Simulation summary

YVO4 [#63]
functional: DFT (r2SCAN)
energy above the ground-state hull: 97 meV per atom
E_coh: 6.56 eV atom⁻¹
D_calc: 3.78 g/cm^3
expt.: YVO4 (zircon, I41/amd): density 4.23 g/cm³ (single crystal)

PdF5 [#15]
functional: r2SCAN+rVV10
energy above the ground-state hull: 34 meV per atom
E_coh: 2.62 eV atom⁻¹
D_calc: 4.61 g/cm^3

perovskite TbRhO3
functional: DFT (r2SCAN)
remark: 4f levels left out
energy above the ground-state hull: 0.0 meV per atom
D_calc: 8.97 g/cm^3

La10Os2Br15 [#2]
functional: r2SCAN+rVV10
energy above the ground-state hull: 10 meV per atom
E_coh: 4.83 eV atom⁻¹
D_calc: 5.14 g/cm^3
formation energy with SOC: -1.799 eV atom⁻¹

C8H20O4P2Se5 [P-1]
functional: r2SCAN+rVV10
energy above the ground-state hull: 106 meV per atom
E_coh: 3.98 eV atom⁻¹
D_calc: 2.26 g/cm^3

SrCu2O3 [Cmmm]
functional: DFT (r2SCAN)
energy above the ground-state hull: 8 meV per atom
E_coh: 4.56 eV atom⁻¹
D_calc: 5.51 g/cm^3

CuMnInTe3 [Cm]
functional: r2SCAN+rVV10
energy above the ground-state hull: 24 meV per atom
E_coh: 3.35 eV atom⁻¹
D_calc: 5.66 g/cm^3
formation energy with SOC: -0.379 eV atom⁻¹

Fr2Rb3H5 [#12]
functional: r2SCAN+rVV10
energy above the ground-state hull: 21 meV per atom
D_calc: 4.02 g/cm^3
formation energy with SOC: -0.239 eV atom⁻¹

LiSn(PO4)(OH) [#2]
functional: DFT (r2SCAN)
energy above the ground-state hull: 72 meV per atom
E_coh: 4.73 eV atom⁻¹
D_calc: 3.67 g/cm^3
formation energy with SOC: -1.979 eV atom⁻¹

K7NbAs4 [#31]
functional: r2SCAN+rVV10
energy above the ground-state hull: 0.0 meV per atom
E_coh: 2.76 eV atom⁻¹
D_calc: 2.91 g/cm^3

ordered Ba0.25Ca0.75I2 [#166]
functional: r2SCAN+rVV10
energy above the ground-state hull: 43 meV per atom
E_coh: 3.57 eV atom⁻¹
D_calc: 4.07 g/cm^3
formation energy with SOC: -1.849 eV atom⁻¹

Fr2ThBr6 [Fm-3m]
functional: r2SCAN+rVV10
energy above the ground-state hull: 0.0 meV per atom
D_calc: 5.48 g/cm^3
formation energy with SOC: -2.063 eV atom⁻¹

Na2CrTi2Se6 [#2]
functional: DFT (r2SCAN)
energy above the ground-state hull: 9 meV per atom
E_coh: 4.01 eV atom⁻¹
D_calc: 4.48 g/cm^3

MnTaO5 [#62]
functional: r2SCAN+U
energy above the ground-state hull: 223 meV per atom
D_calc: 4.70 g/cm^3
formation energy with SOC: -2.160 eV atom⁻¹

wurtzite BeS
functional: DFT (r2SCAN)
energy above the ground-state hull: 8 meV per atom
E_coh: 4.59 eV atom⁻¹
D_calc: 2.36 g/cm^3
expt.: BeS (F-43m): cohesive energy 200 kcal/mol (four-coordinate structure); BeS (ZnS type, F-43m): density 2.36 g/cm³

Ba2Ca2BiPO [I4mm]
functional: r2SCAN+rVV10
energy above the ground-state hull: 21 meV per atom
E_coh: 4.40 eV atom⁻¹
D_calc: 5.13 g/cm^3
formation energy with SOC: -1.845 eV atom⁻¹

Ag2AlAsSe4 [I-4]
functional: r2SCAN+rVV10
energy above the ground-state hull: 127 meV per atom
E_coh: 3.29 eV atom⁻¹
D_calc: 5.08 g/cm^3

AlAs [#136]
functional: DFT (r2SCAN)
energy above the ground-state hull: 73 meV per atom
E_coh: 3.78 eV atom⁻¹
D_calc: 3.53 g/cm^3
expt.: AlAs (F-43m): cohesive energy 178.9 kcal/mol; AlAs (phase not stated): density 3760 kg/m³ (4 K)

C18H26CuN4O8S2 [P-1]
functional: r2SCAN+rVV10
energy above the ground-state hull: 191 meV per atom
E_coh: 4.62 eV atom⁻¹
D_calc: 1.76 g/cm^3

KNaSnF6 [#33]
functional: DFT (r2SCAN)
energy above the ground-state hull: 0.0 meV per atom
E_coh: 4.13 eV atom⁻¹
D_calc: 3.43 g/cm^3
formation energy with SOC: -2.965 eV atom⁻¹

VP5O15 [#7]
functional: r2SCAN+rVV10
energy above the ground-state hull: 121 meV per atom
E_coh: 5.26 eV atom⁻¹
D_calc: 2.79 g/cm^3

Ra4PbO5 [#79]
functional: DFT (r2SCAN)
energy above the ground-state hull: 32 meV per atom
E_coh: 4.57 eV atom⁻¹
D_calc: 8.84 g/cm^3
formation energy with SOC: -2.259 eV atom⁻¹

RbNiAsF6 [#143]
functional: r2SCAN+U
energy above the ground-state hull: 135 meV per atom
D_calc: 3.61 g/cm^3

CsTl2PuCl6 [P21/c]
functional: r2SCAN+U
energy above the ground-state hull: 28 meV per atom
D_calc: 4.66 g/cm^3

C18H14N2O3 [#2]
functional: r2SCAN+rVV10
energy above the ground-state hull: 240 meV per atom
E_coh: 5.24 eV atom⁻¹
D_calc: 1.51 g/cm^3

RbSrCrF6 [#74]
functional: r2SCAN+U
energy above the ground-state hull: 26 meV per atom
D_calc: 3.79 g/cm^3

C20H30Cl2MnN8O4 [#2]
functional: r2SCAN+rVV10
energy above the ground-state hull: 276 meV per atom
E_coh: 4.50 eV atom⁻¹
D_calc: 1.54 g/cm^3

C7H7BBr2O4 [#2]
functional: r2SCAN+rVV10
energy above the ground-state hull: 251 meV per atom
E_coh: 4.86 eV atom⁻¹
D_calc: 2.17 g/cm^3

CsInNbCl6 [#15]
functional: r2SCAN+rVV10
energy above the ground-state hull: 119 meV per atom
E_coh: 3.64 eV atom⁻¹
D_calc: 3.21 g/cm^3

CsSb4O6I [#191]
functional: r2SCAN+rVV10
energy above the ground-state hull: 36 meV per atom
E_coh: 4.01 eV atom⁻¹
D_calc: 5.04 g/cm^3
formation energy with SOC: -1.460 eV atom⁻¹

Sr2LaTa3O11 [Immm]
functional: DFT (r2SCAN)
energy above the ground-state hull: 24 meV per atom
E_coh: 7.06 eV atom⁻¹
D_calc: 7.04 g/cm^3
formation energy with SOC: -3.372 eV atom⁻¹

KTlAgCl6 [#5]
functional: r2SCAN+rVV10
energy above the ground-state hull: 34 meV per atom
E_coh: 2.71 eV atom⁻¹
D_calc: 3.62 g/cm^3
formation energy with SOC: -1.110 eV atom⁻¹